formula	space group	method	net magnetic moment μ [Bohr magnetons per atom]	experiment
FeTi3S6	P-31c	r2SCAN	0.00	FeTi3S6 (phase not stated): saturation moment per atom = 0.21 μB (saturation moment, per intercalated metal atom)
La2Co3	Fdd2	r2SCAN	0.61	-